First-principles data

* Mn₂BiO₅ in #55: vdW-DF3-opt2 cell volume V 367.0 Å³, number of formula units Z 4
* Ti4ZnC2P in P-6m2: MACE-MPA-0 (machine-learned potential) unit cell volume 104.8 Å³, number of atoms in the cell 8
* BiTi₂Zr₂As in #107: DFT-r2SCAN cell volume 236.9 Å³, number of atoms in the cell 12, volume per atom 19.74 Å³
* K2CrVF6 in Fm-3m: DFT-r2SCAN unit cell volume 567.2 Å³, number of formula units Z 4, volume per atom 14.18 Å³